{"compound": "TiZrCS", "space_group": "No. 186", "method": "r2SCAN meta-GGA", "stiffness coefficient c11 [GPa]": 318, "stiffness coefficient c12 [GPa]": 96.7, "stiffness coefficient c13 [GPa]": 105, "stiffness coefficient c33 [GPa]": 349, "stiffness coefficient c44 [GPa]": 148}
{"compound": "Sc₂CaS₄", "space_group": "No. 62", "method": "r2SCAN meta-GGA", "stiffness coefficient c11 [GPa]": 118, "stiffness coefficient c12 [GPa]": 41.2, "stiffness coefficient c13 [GPa]": 52.5, "stiffness coefficient c22 [GPa]": 152, "stiffness coefficient c23 [GPa]": 46.6, "stiffness coefficient c33 [GPa]": 145}
{"compound": "PdYF₆", "space_group": "No. 2", "method": "r2SCAN meta-GGA", "stiffness coefficient c24 [GPa]": -11.8, "stiffness coefficient c25 [GPa]": -4.4, "stiffness coefficient c26 [GPa]": -0.8, "stiffness coefficient c34 [GPa]": -0.4, "stiffness coefficient c35 [GPa]": -3.9, "stiffness coefficient c36 [GPa]": 0.3}
{"compound": "C₁₃H₁₀Br₂FNO", "space_group": "No. 2", "method": "r2SCAN+rVV10", "stiffness coefficient c45 [GPa]": 0.7, "stiffness coefficient c46 [GPa]": -0.5, "stiffness coefficient c56 [GPa]": -0.2}
{"compound": "TaZr₂Mg₃N₆", "space_group": "No. 12", "method": "r2SCAN meta-GGA", "stiffness coefficient c46 [GPa]": 35.3}
{"compound": "SnZrMg₂O₆", "space_group": "No. 146", "method": "r2SCAN meta-GGA", "stiffness coefficient c15 [GPa]": -3.9}
{"compound": "Ti4Fe", "space_group": "I4/m", "method": "r2SCAN meta-GGA", "stiffness coefficient c11 [GPa]": 188, "stiffness coefficient c12 [GPa]": 98.0, "stiffness coefficient c13 [GPa]": 68.0, "stiffness coefficient c33 [GPa]": 190, "stiffness coefficient c44 [GPa]": 50.4, "stiffness coefficient c66 [GPa]": 47.6}
{"compound": "Sr₂H₄F₁₃P", "space_group": "No. 91", "method": "r2SCAN meta-GGA", "stiffness coefficient c11 [GPa]": 54.7, "stiffness coefficient c12 [GPa]": 24.0, "stiffness coefficient c13 [GPa]": 24.0, "stiffness coefficient c33 [GPa]": 70.8, "stiffness coefficient c44 [GPa]": 17.3, "stiffness coefficient c66 [GPa]": 13.9}